First-principles data

| compound | symmetry | theory | remark | result |
|---|---|---|---|---|
| Nb$_{2}$Ru$_{3}$Ge$_{2}$ | R3m | HSE06 + spin-orbit coupling | - | undoped Seebeck coefficient (600 K) -224 μV/K; undoped Seebeck coefficient (900 K) -152 μV/K |
| ordered Hg$_{0.25}$Zn$_{0.75}$O | Pmn2$_{1}$ | r2SCAN + spin-orbit coupling | The undoped crystal's own electrons and holes change the coefficient by 10 μV/K or more up to 10¹⁹ per cm³ at 300 K, up to 10²⁰ at 600 K and up to 10²⁰ at 900 K, and the second set's often at heavier doping and lower temperature too. Those values, of which some even have their sign reversed, hang on the gap, and on giving electrons and holes the same relaxation time. r2SCAN usually makes a gap too narrow. HSE06 gives these bands a gap of 1.22 eV | undoped Seebeck coefficient (300 K) -146 μV/K; undoped Seebeck coefficient (600 K) -107 μV/K; undoped Seebeck coefficient (900 K) -95 μV/K |
| SrCuScSe$_{2}$S | Cmcm | r2SCAN + spin-orbit coupling | The undoped crystal's own electrons and holes change the coefficient by 10 μV/K or more up to 10¹⁸ per cm³ at 900 K, and the second set's often at heavier doping and lower temperature too. Those values hang on the gap, and on giving electrons and holes the same relaxation time. r2SCAN usually makes a gap too narrow. HSE06 gives these bands a gap of 1.57 eV | undoped Seebeck coefficient (a, 600 K) -44 μV/K; undoped Seebeck coefficient (a, 900 K) -121 μV/K; undoped Seebeck coefficient (b, 600 K) -170 μV/K; undoped Seebeck coefficient (b, 900 K) -89 μV/K; undoped Seebeck coefficient (c, 600 K) 38 μV/K; undoped Seebeck coefficient (c, 900 K) 67 μV/K |
| CuAuTeSe3 | P21/m | HSE06 + spin-orbit coupling | - | undoped Seebeck coefficient (best conducting, 300 K) -658 μV/K; undoped Seebeck coefficient (best conducting, 600 K) -360 μV/K; undoped Seebeck coefficient (best conducting, 900 K) -270 μV/K; undoped Seebeck coefficient (second, 300 K) 250 μV/K; undoped Seebeck coefficient (second, 600 K) 102 μV/K; undoped Seebeck coefficient (second, 900 K) 62 μV/K |
| La$_{2}$N$_{2}$S | C2/c | r2SCAN + spin-orbit coupling | The undoped crystal's own electrons and holes change the coefficient by 10 μV/K or more up to 10¹⁹ per cm³ at 900 K, and the second set's often at heavier doping and lower temperature too. Those values hang on the gap, and on giving electrons and holes the same relaxation time. r2SCAN usually makes a gap too narrow. HSE06 gives these bands a gap of 1.26 eV | undoped Seebeck coefficient (best conducting, 600 K) 418 μV/K; undoped Seebeck coefficient (best conducting, 900 K) 343 μV/K; undoped Seebeck coefficient (second, 600 K) -501 μV/K; undoped Seebeck coefficient (second, 900 K) -372 μV/K; undoped Seebeck coefficient (third, 600 K) -697 μV/K; undoped Seebeck coefficient (third, 900 K) -499 μV/K |
| Na$_{2}$PtC$_{2}$ | P$\bar{3}$m1 | r2SCAN + spin-orbit coupling | The undoped crystal's own electrons and holes change the coefficient by 10 μV/K or more up to 10¹⁹ per cm³ at 300 K, up to 10²⁰ at 600 K and up to 10²⁰ at 900 K, and the second set's often at heavier doping and lower temperature too. Those values, of which some even have their sign reversed, hang on the gap, and on giving electrons and holes the same relaxation time. r2SCAN usually makes a gap too narrow. HSE06 gives these bands a gap of 0.62 eV | undoped Seebeck coefficient (a, 300 K) -344 μV/K; undoped Seebeck coefficient (a, 600 K) -241 μV/K; undoped Seebeck coefficient (a, 900 K) -212 μV/K; undoped Seebeck coefficient (c, 300 K) -98 μV/K; undoped Seebeck coefficient (c, 600 K) -13 μV/K; undoped Seebeck coefficient (c, 900 K) 12 μV/K |
| silver metaniobate | Cmcm | r2SCAN + spin-orbit coupling | The undoped crystal's own electrons and holes change the coefficient by 10 μV/K or more up to 10¹⁸ per cm³ at 900 K, and the second set's often at heavier doping and lower temperature too. Those values hang on the gap, and on giving electrons and holes the same relaxation time. r2SCAN usually makes a gap too narrow. HSE06 gives these bands a gap of 2.36 eV | undoped Seebeck coefficient (900 K) -764 μV/K |
| BaSb2 | P21/m | r2SCAN + spin-orbit coupling | The undoped crystal's own electrons and holes change the coefficient by 10 μV/K or more up to 10²⁰ per cm³ at 300 K, up to 10²⁰ at 600 K and up to 10²⁰ at 900 K, and the second set's often at heavier doping and lower temperature too. Those values, of which some even have their sign reversed, hang on the overlap, and on giving electrons and holes the same relaxation time. r2SCAN can close a real gap. HSE06 gives these bands no gap | undoped Seebeck coefficient (300 K) -24 μV/K; undoped Seebeck coefficient (600 K) -26 μV/K; undoped Seebeck coefficient (900 K) -30 μV/K |
| AgInTeSe | Cc | r2SCAN + spin-orbit coupling | The undoped crystal's own electrons and holes change the coefficient by 10 μV/K or more up to 10¹⁸ per cm³ at 600 K and up to 10¹⁹ at 900 K, and the second set's often at heavier doping and lower temperature too. Those values, of which some even have their sign reversed, hang on the gap, and on giving electrons and holes the same relaxation time. r2SCAN usually makes a gap too narrow. HSE06 gives these bands a gap of 0.81 eV | undoped Seebeck coefficient (third, 300 K) -553 μV/K; undoped Seebeck coefficient (third, 600 K) -282 μV/K; undoped Seebeck coefficient (third, 900 K) -194 μV/K |
| As$_{2}$TeSe$_{2}$ | R$\bar{3}$m | HSE06 + spin-orbit coupling | - | undoped Seebeck coefficient (a, 300 K) -566 μV/K; undoped Seebeck coefficient (a, 600 K) -294 μV/K; undoped Seebeck coefficient (a, 900 K) -200 μV/K; undoped Seebeck coefficient (c, 300 K) -83 μV/K; undoped Seebeck coefficient (c, 600 K) -54 μV/K; undoped Seebeck coefficient (c, 900 K) -44 μV/K |
| Sr8CaP6 | R-3 | HSE06 + spin-orbit coupling | - | undoped Seebeck coefficient (a, 600 K) -640 μV/K; undoped Seebeck coefficient (a, 900 K) -461 μV/K; undoped Seebeck coefficient (c, 600 K) 398 μV/K; undoped Seebeck coefficient (c, 900 K) 247 μV/K |
| SrSiP$_{2}$ | I$\bar{4}$2d | r2SCAN + spin-orbit coupling | - | undoped Seebeck coefficient (900 K) 200 μV/K |
| InSnSbSe | R3m | r2SCAN + spin-orbit coupling | The undoped crystal's own electrons and holes change the coefficient by 10 μV/K or more up to 10²⁰ per cm³ at 300 K, up to 10²⁰ at 600 K and up to 10²¹ at 900 K, and the second set's often at heavier doping and lower temperature too. Those values hang on the overlap, and on giving electrons and holes the same relaxation time. r2SCAN can close a real gap. HSE06 gives these bands no gap | undoped Seebeck coefficient (300 K) 23 μV/K; undoped Seebeck coefficient (600 K) 26 μV/K; undoped Seebeck coefficient (900 K) 23 μV/K |
| Ag$_{2}$SiP$_{2}$ | I$\bar{4}$2d | r2SCAN + spin-orbit coupling | The undoped crystal's own electrons and holes change the coefficient by 10 μV/K or more up to 10¹⁸ per cm³ at 600 K and up to 10¹⁹ at 900 K, and the second set's often at heavier doping and lower temperature too. Those values, of which some even have their sign reversed, hang on the gap, and on giving electrons and holes the same relaxation time. r2SCAN usually makes a gap too narrow. HSE06 gives these bands a gap of 0.62 eV | undoped Seebeck coefficient (300 K) -132 μV/K; undoped Seebeck coefficient (600 K) -97 μV/K; undoped Seebeck coefficient (900 K) -88 μV/K |
| parkerite-type Rh$_{3}$Bi$_{2}$S$_{2}$ | - | r2SCAN + spin-orbit coupling | The undoped crystal's own electrons and holes change the coefficient by 10 μV/K or more up to 10²¹ per cm³ at 300 K, up to 10²¹ at 600 K and up to 10²¹ at 900 K, and the second set's often at heavier doping and lower temperature too. Those values, of which some even have their sign reversed, hang on the overlap, and on giving electrons and holes the same relaxation time. r2SCAN can close a real gap | undoped Seebeck coefficient (best conducting, 300 K) 14 μV/K; undoped Seebeck coefficient (best conducting, 600 K) 16 μV/K; undoped Seebeck coefficient (best conducting, 900 K) 14 μV/K; undoped Seebeck coefficient (second, 300 K) 6 μV/K; undoped Seebeck coefficient (second, 600 K) 6 μV/K; undoped Seebeck coefficient (second, 900 K) 3 μV/K |
| Th$_{2}$Re$_{2}$Si$_{2}$C | C2/m | r2SCAN + spin-orbit coupling | The undoped crystal's own electrons and holes change the coefficient by 10 μV/K or more up to 10²¹ per cm³ at 300 K, up to 10²¹ at 600 K and up to 10²¹ at 900 K, and the second set's often at heavier doping and lower temperature too. Those values, of which some even have their sign reversed, hang on the overlap, and on giving electrons and holes the same relaxation time. r2SCAN can close a real gap. HSE06 gives these bands no gap | undoped Seebeck coefficient (300 K) -9 μV/K; undoped Seebeck coefficient (600 K) -9 μV/K; undoped Seebeck coefficient (900 K) -7 μV/K |
| ScSbSe3 | P21/m | HSE06 + spin-orbit coupling | - | undoped Seebeck coefficient (best conducting, 600 K) -521 μV/K; undoped Seebeck coefficient (best conducting, 900 K) -315 μV/K; undoped Seebeck coefficient (second, 600 K) 398 μV/K; undoped Seebeck coefficient (second, 900 K) 301 μV/K; undoped Seebeck coefficient (third, 600 K) 940 μV/K; undoped Seebeck coefficient (third, 900 K) 650 μV/K |
| MgCd2O3 | Cmc21 | r2SCAN + spin-orbit coupling | The undoped crystal's own electrons and holes change the coefficient by 10 μV/K or more up to 10¹⁸ per cm³ at 900 K, and the second set's often at heavier doping and lower temperature too. Those values hang on the gap, and on giving electrons and holes the same relaxation time. r2SCAN usually makes a gap too narrow. HSE06 gives these bands a gap of 2.27 eV | undoped Seebeck coefficient (900 K) -634 μV/K |
| HfZr2Ni3PdAs4 | Pm | r2SCAN + spin-orbit coupling | The undoped crystal's own electrons and holes change the coefficient by 10 μV/K or more up to 10²¹ per cm³ at 300 K, up to 10²¹ at 600 K and up to 10²¹ at 900 K, and the second set's often at heavier doping and lower temperature too. Those values, of which some even have their sign reversed, hang on the overlap, and on giving electrons and holes the same relaxation time. r2SCAN can close a real gap. HSE06 gives these bands no gap | undoped Seebeck coefficient (best conducting, 300 K) 23 μV/K; undoped Seebeck coefficient (best conducting, 600 K) 33 μV/K; undoped Seebeck coefficient (best conducting, 900 K) 38 μV/K; undoped Seebeck coefficient (second, 300 K) -25 μV/K; undoped Seebeck coefficient (second, 600 K) -47 μV/K; undoped Seebeck coefficient (second, 900 K) -65 μV/K |
| ZnPdTeO$_{6}$ | P$\bar{3}$1c | r2SCAN + spin-orbit coupling | - | undoped Seebeck coefficient (a, 900 K) -498 μV/K; undoped Seebeck coefficient (c, 900 K) 231 μV/K |